First-principles data

SrPdIn4 [Cmcm]; r²SCAN; vibrational free energy (50 K) 17 meV/atom; vibrational free energy (100 K) 9 meV/atom; vibrational free energy (200 K) -21 meV/atom; vibrational free energy (298 K) -63 meV/atom; vibrational free energy (600 K) -236 meV/atom; vibrational free energy (1000 K) -526 meV/atom
K2PuHfTe4 [P2/m]; r²SCAN+rVV10; field gradient Vzz (Hf) -6.00 ×10²¹ V/m²; field gradient's asymmetry (Hf) 0.44; quadrupole coupling size (Hf) 489 MHz; highest NQR line (Hf) 103 MHz
CdAs4 [P4_12_12], temperature: 300, bands: hse06, carriers: holes, doping: 19; perturbation theory (r²SCAN); electronic permittivity, as AMSET was given it 15.0
V2ZnGa [P4/mmm]; r²SCAN; mean interband ε2 from 800 to 2500 nm 14
CaNi4P3 [P4/mmm]; r²SCAN; electrons per atom (filled shells, Ni 3d) 8.9; band centre from the Fermi level (filled shells, Ni 3d) -2.37 eV; electrons per atom (filled shells, P 3p) 4.0; band centre from the Fermi level (filled shells, P 3p) -5.08 eV
NbIr [P2_1/m]; r²SCAN; unscreened plasma energy of free electrons 5.62 eV; least unscreened plasma energy over polarisations 4.05 eV; lowest plasmon 13.53 eV; sunlight absorbed by an opaque piece 40 %; daylight through a 10 nm film 17 %; width of hyperbolic range 0.00 eV
Mg7SiN6 [Ibam], temperature: 600 K; r²SCAN; lattice thermal conductivity within one 100 nm grain (a) 3.8 W/(m K); lattice thermal conductivity within one 100 nm grain (b) 3.8 W/(m K); lattice thermal conductivity within one 100 nm grain (c) 3.3 W/(m K)
Ba2ZnWO6 [Fm-3m], under biaxial strain of +3.6% in the (110) plane; PBEsol (remark: doubtful: two programs disagree under PBEsol); lowest optical phonon at the zone centre (negative if imaginary) 47.16 cm⁻¹
KEuFe4P4 [P4/mmm]; r²SCAN; field gradient Vzz (K) -1.32 ×10²¹ V/m²; field gradient's asymmetry (K) 0.01; quadrupole coupling size (K) 1.93 MHz; highest NQR line (K) 0.965 MHz; field gradient Vzz (Eu) -3.22 ×10²¹ V/m²; field gradient's asymmetry (Eu) 0.12
wurtzite-derived BeSiN2(100) surface, t_film = 10.0 Å; BEEF-vdW (remark: doubtful: it includes the strain energy of another functional's geometry); surface energy 2.5 J/m2
GdYO3 [Pnma]; r²SCAN; gap slope with pressure 49.9 meV/GPa; calculated gap slope with log volume -6.73 eV; calculated least direct gap slope with log volume -6.73 eV; log moment slope with log volume 0.02; hydrostatic bulk modulus 135 GPa
CsIn2GaSb2Te2 [I-4m2]; r²SCAN+rVV10; density 5.43 g/cm³; energy above competing phases 30 meV/atom; cohesive energy 3.00 eV/atom